Simulation summary

compound	symmetry	functional	result
Nd2TeSe	R3m	r2SCAN+rVV10	volume of the unit cell (hexagonal axes) 348.1 Å³; number of atoms in the cell 12
WAlO4	Cmmm	DFT-LDA	volume of the conventional unit cell 117.0 Å³; number of atoms in the cell 12